Simulation summary

crystal  symmetry  method  result
orthorhombic AsBePSi  I2_12_12_1  DFT-r2SCAN  C44 84.6 GPa; C55 84.8 GPa; C66 84.0 GPa
C40 NbSi2  P6422  DFT-r2SCAN  absorptive part of the interband relative permittivity at 0.5 eV 37; absorptive part of the interband relative permittivity at 0.75 eV 11; absorptive part of the interband relative permittivity at 1 eV 11; absorptive part of the interband relative permittivity at 1.25 eV 13; absorptive part of the interband relative permittivity at 1.5 eV 17; absorptive part of the interband relative permittivity at 2 eV 17
Fm-3m Co2FeAl(111) on P-3m1 La2O3(01-11), fit 2  -  r2SCAN+rVV10  minimum distance across the interface d_min 2.00 angstrom; interfacial dipole 1.81 eV
orthorhombic NbSiZr  Pnma  DFT-r2SCAN  mean atomic volume 18.1 A^3/atom